First-principles data

## Sr2HfNbO6 (space group P4/mmm)
DFT-r2SCAN results
energy above the convex hull: 42 meV per atom
E_coh per atom: 6.67 eV atom⁻¹
D(E_F): 0.13 per eV per atom
bare electronic specific heat coefficient γ: 3.0 mJ/(mol K²)
ρ: 6.63 g/cm³
formation energy per atom including spin-orbit coupling: -3.331 eV atom⁻¹

## Y2Mo4Cu3C3 (space group C2/c)
DFT-r2SCAN results
energy above the convex hull: 72 meV per atom
E_coh per atom: 5.64 eV atom⁻¹
D(E_F): 0.50 per eV per atom
bare electronic specific heat coefficient γ: 14.0 mJ/(mol K²)
ρ: 7.71 g/cm³